Calculated properties

| formula | symmetry | system | functional | frequency below which heat is carried in 100 nm grains (50%) [cm-1] | frequency below which heat is carried in 100 nm grains (90%) [cm-1] |
|---|---|---|---|---|---|
| hexagonal La₃AuGeSe₇ | No. 173 | at T = 300 K | r2SCAN+rVV10 | 34 | 92 |
| Ca2ScOsO6 | P21/c | at 600 K | r²SCAN | 83 | 201 |